{"compound": "Sr2NiH4", "space_group": "#62", "method": "Meep, on r2SCAN with the gap of HSE06", "wire-grid extinction ratio (ER) at λ = 193 nm [dB]": 17.4, "pass-axis transmittance of the wire grid at 193 nm [%]": 40}